First-principles data

Task: estimate the DFT (r2SCAN) result for digallium monoxide in P2_1/c, monoclinic.
Answer: net magnetic moment 0.00 μB per formula unit

Q: What does DFT (r2SCAN) give for A15 W3Si in Pm-3n?
A: The magnetic moment is 0.00 μB/formula unit.

Q: What does DFT (r2SCAN) give for CuHfSn in P6_3mc, hexagonal?
A: The magnetic moment is 0.00 μB per formula unit.

Q: What does DFT (r2SCAN) give for AsPd5 in C2/m, monoclinic?
A: The net magnetic moment is 0.00 μB/formula unit.

Q: What does DFT (r2SCAN) give for AlCo3 in Fm-3m, cubic?
A: The net moment is 4.85 μB/formula unit.

Task: estimate the DFT (PBE) result for Co3GeRuSi3 in R3, rhombohedral (remark: another spin order may be lower).
Answer: magnetic moment 0.97 μB per formula unit

Task: estimate the PBEsol+U result for CoNdSi3 in I4mm, tetragonal (remark: other calculations of this phase find no net moment).
Answer: total magnetic moment 3.12 μB/formula unit

Task: estimate the r2SCAN+rVV10 result for Br6CeCu in C2/m, monoclinic.
Answer: net magnetic moment 0.00 μB/formula unit

Q: What does DFT (PBEsol) give for CoHf2N2 in Fmmm, orthorhombic?
A: The magnetic moment per formula unit is 0.00 μB.

Task: estimate the DFT (r2SCAN) result for Ir5NiV6 in P2/m, monoclinic.
Answer: total magnetic moment per formula unit 0.00 μB

Task: estimate the DFT (r2SCAN) result for Ge2MnNb in P2_1, monoclinic (remark: another spin order may be lower).
Answer: magnetic moment per formula unit 2.63 μB

Task: estimate the DFT (r2SCAN) result for D03 trimanganese silicide.
Answer: total spin moment per formula unit 3.01 μB